DFT results

We ran r²SCAN on HfReC2 (P6_3/mmc) and found that its volume is 11 Å³/atom.